| Formula | Space group | Functional | Result |
|---|---|---|---|
| Co2ICl3 | C2 | r2SCAN+U+rVV10 | volume of the unit cell 335.4 Å³; number of atoms in the cell 12; volume per atom 27.95 Å³ |
| tetragonal ordered Ba0.5Sr0.5O | P4/mmm, tetragonal | optB88-vdW | conventional cell volume 78.69 Å³; number of atoms in the cell 4 |
| TaNb3Te8 | P-6m2 | r2SCAN+rVV10 | cell volume V 330.2 Å³; number of formula units Z 1 |
| orthorhombic NaMo3Se3 | Pnma, orthorhombic | r2SCAN+rVV10 | volume of the unit cell 611.5 Å³; number of formula units Z 4 |